Computed values

Q: What does PET-OMAD-S (machine-learned potential) give for W3Ta [Cmmm, orthorhombic]?
A: The enthalpy of formation is -0.03 eV atom⁻¹.